MgAl2SiN4 [Pmn21], carriers: holes by PBEsol, with the gap widened to HSE06's -> electronic permittivity with the gap widened to HSE06's 4.0, static permittivity with the gap widened to HSE06's 8.1
Ag2Cu2TiS4 [I-42m] by PBEsol, with the gap widened to HSE06's -> electronic permittivity with the gap widened to HSE06's 6.9, static permittivity with the gap widened to HSE06's 8.2